Calculated properties

Crystal, Space group, System, Method, Result
rhombohedral TlDyS2, #166, p-type carriers, HSE06, thermopower at 600 K for a doping level of 1e+18 cm⁻³ 457 μV K⁻¹; thermopower at 600 K for a doping level of 1e+19 cm⁻³ 264 μV K⁻¹; thermopower at 600 K for a doping level of 1e+20 cm⁻³ 102 μV K⁻¹
monoclinic AgCdInSe3, #8, electrons as charge carriers, HSE06 + spin-orbit coupling, thermopower at 600 K for a doping level of 1e+18 cm⁻³ -293 μV K⁻¹; thermopower at 600 K for a doping level of 1e+19 cm⁻³ -126 μV K⁻¹